Simulation summary

CaO3 (Aea2) was studied in r²SCAN, where its vibrational free energy at 50 K equals 67 meV/atom, its vibrational free energy at 100 K equals 66 meV/atom, its vibrational free energy at 200 K equals 56 meV/atom, its vibrational free energy at 298 K equals 38 meV/atom, its vibrational free energy at 600 K equals -51 meV/atom and its vibrational free energy at 1000 K equals -225 meV/atom.
Within r2SCAN+rVV10, Tl4H4Te2O10·10H2O (P-1) is found to have an E above hull of 5 meV/atom, a cohesive energy E_c of 3.61 eV per atom, a density of 4.63 g/cm^3 and an E_form (SOC) of -1.039 eV per atom.
Within SevenNet-l3i5 (machine-learned potential), Co7PdNi2 (P3m1) is found to have a lowest optical phonon frequency at Γ (imaginary shown as negative) of 38.91 1/cm.
Within r²SCAN, β-Sn is found to have a vibrational free energy at 50 K of 14 meV/atom, a vibrational free energy at 100 K of 4 meV/atom, a vibrational free energy at 200 K of -30 meV/atom, a vibrational free energy at 298 K of -76 meV/atom, a vibrational free energy at 600 K of -263 meV/atom and a vibrational free energy at 1000 K of -570 meV/atom.
Within r2SCAN+rVV10, Zn11(CN2)10(OH)F (Imm2) is found to have a net magnetic moment μ of 0.0 Bohr magnetons per atom.
LaNiIrGe2 (I-4m2) was studied in r²SCAN, where its resistivity × MFP, worst axis equals 23.6 ×10⁻¹⁶ Ω m² and its spin polarization of the current equals 13 %.
KMn(PO4)2 (P-1) was studied in r2SCAN+U shifted to the HSE06 gap, where its refractive index n for 589 nm light polarised at 50° to the c axis equals 0.50, its index of refraction at 589 nm along a principal axis tilted 42° from a equals 1.86 and its refractive index n for 589 nm light polarised at 42° to the c axis equals 2.03.
Within r²SCAN, HfMnRh2 (P4/mmm) is found to have an interband ε_2 averaged over 800–2500 nm of 19.
Within r2SCAN+rVV10, the P6/mmm TaB2(0001)/I-42d ZnGeAs2(110) interface (remark: this method failed a lab check: work of separation) is found to have an ideal work of separation of 3.10 J/m².
Within HSE06, Bi3SbSe6 (Pmc2_1) is found to have a calculated smallest direct band-gap energy E_g,dir of 1.37 eV.
Within r²SCAN, Y6CSe2S3 (C2/m) is found to have an unscreened intraband plasma energy of 2.88 eV, a lowest unscreened intraband plasma energy over electric-field directions of 1.86 eV, an energy of the lowest plasmon mode of 2.24 eV, a width Δ(ħω) of the transparency band above the plasmon of 0.00 eV, a localized surface plasmon resonance quality factor −ε_1/ε_2 at 633 nm of 0.66 and an absorptance averaged over the solar spectrum in the opaque limit of 49 %.
Within HSEsol, RaCd18Zn17Se36 (P-4m2) is found to have a cell volume per atom of 26 Å^3/atom.
NiTiTaO6 (P4_2nm) was studied in r2SCAN+U, where its mean Ni spin moment together with the spin it induces in its surroundings equals 1 Bohr magnetons.
a (100)-oriented Ca4Ni2RuC5 surface (C2) (no spin) was studied in r²SCAN, where its work function φ equals 2.0 eV.
Within r²SCAN, Cu2HgSiTe2S2 (C2) is found to have a density of 6.02 g/cm^3, a formation energy ΔE_cp relative to the most competing phases of 77 meV/atom and a cohesive energy E_c of 3.20 eV per atom.
As measured, SrF2 (C1, Fm-3m) at ambient pressure has a refractive index of 1.442 (at 589 nm). Within HSE06, Ni2In-type SrF2 (at 12 GPa) is found to have a photon energy at which the absorption coefficient reaches 10 μm⁻¹ of 9.962 eV, a reflectance at 589 nm of 4.542 %, a refractive index at a wavelength of 589 nm of 1.542, a 589 nm extinction coefficient of 0.000, a refractive index at a wavelength of 193 nm of 1.616 and a 193 nm extinction coefficient of 0.000.
V5MoRu4 (P4/mmm) was studied in r²SCAN, where its V 3d projected DOS at the Fermi level (states/eV per V atom) equals 1.20, its Mo 4d projected DOS at the Fermi level (states/eV per Mo atom) equals 0.24 and its Ru 4d projected DOS at the Fermi level (states/eV per Ru atom) equals 0.53.
Within r2SCAN+rVV10, α-PtI4 is found to have an electron m* (∥ b) of 2.4 m₀, an electron effective mass along the c axis of 2.4 m₀ and an electron effective mass along [100] of 5.7 m₀.
Within PBEsol, TiGaAl (P-6m2) is found to have a lowest optical phonon frequency at Γ (imaginary shown as negative) of 82.01 1/cm.
When Zn2In2O5 (phase not stated) is measured, the band gap is 2.9 eV (3.6e+20 carriers per cm³). Zn2In2O5 (R3m) was studied in HSE06, where its calculated smallest direct band-gap energy E_g,dir equals 2.46 eV and its calculated E_g (with SOC) equals 2.45 eV.
Sr8N4S (F-43m) (at 300 K) was studied in r2SCAN+rVV10, where its lattice thermal conductivity κ_L equals 2.2 W m⁻¹ K⁻¹, its lattice thermal conductivity κ_pure of isotopically pure material equals 2.2 W m⁻¹ K⁻¹, its lattice thermal conductivity of a polycrystal with 100 nm grains equals 1.7 W m⁻¹ K⁻¹, its lattice thermal diffusivity α_L equals 1.6 mm²/s, its isochoric volumetric heat capacity equals 1.40 MJ/(m³ K) and its heat-capacity-weighted anharmonic linewidth (% of frequency) equals 4.8.
Y2Cu2Zn (Immm) was studied in PET-MAD-S 1.6 (machine-learned potential) (remark: without LO-TO splitting), where its highest Γ-point phonon frequency equals 195 1/cm.
Fe4Ni5 (Immm) was studied in r²SCAN, where its resistivity × MFP, worst axis equals 10.9 ×10⁻¹⁶ Ω m² and its spin polarization of the current equals 81 %.
Within SevenNet-l3i5 (machine-learned potential), RbClF (I4/mmm) is found to have a bulk modulus B_0 of 17 GPa.